First-principles data

formula  symmetry  functional  result
CaAc2Si2  P4/mbm  r2SCAN  conventional cell volume 302.6 Å³; number of formula units Z 2
CaLiRbSe₂  I-4m2  r2SCAN  cell volume V (10 atoms) 309.3 Å³; volume per atom 30.93 Å³
IrLaNa₂O₆  P2₁/c  r2SCAN  cell volume 269.2 Å³; number of atoms in the cell 20
Pb₅SSeTe₃  R3m  PBEsol  conventional cell volume (hexagonal axes) 920.7 Å³; number of formula units Z 3